First-principles data

| compound | space group | system | functional | theoretical band-gap energy [eV] | experiment |
|---|---|---|---|---|---|
| WO3 | R-3c | - | HSE06 | 2.15 | WO3 (monoclinic, P21/c): band gap = 2.8 eV |
| YNi2Ga | - | (11-20)-oriented film, about 12 Å thick (on the ordered crystal's own axes), with Al for the outermost Ga | HSE06 | 0.00 | - |
| Sr2Fe3PoO6 | P4_2/mmc | - | HSE06 | 1.94 | - |
| Zn2HgSe2Te | Cm | - | WC | 0.00 | - |
| SrCaPtCu | F-43m | - | SG4 | 0.00 | - |
| Na2Cr3Hf4Si3O24 | P1 | - | HSE06 | 2.32 | - |
| Fe3AlB4 | Pmmm | - | r2SCAN | 0.00 | - |
| HfTi3Bi2P2 | P3m1 | (11-20) surface, 3.7 Å film | PBEsol+DMFT | 0.00 | - |
| Rb6Sn5I6F10 | C2/m | - | r²SCAN+rVV10 | 1.81 | - |
| Hf0.233Zr0.767S3 | P2_1/m | random substitutional alloy | HSE06 | 1.97 | - |
| ZnIn2SiAs4 | I-4 | - | an optimally tuned hybrid with spin-orbit coupling | 0.97 | - |
| Pd4Pt4Ag | I4/mmm | - | HSE12s | 0.00 | - |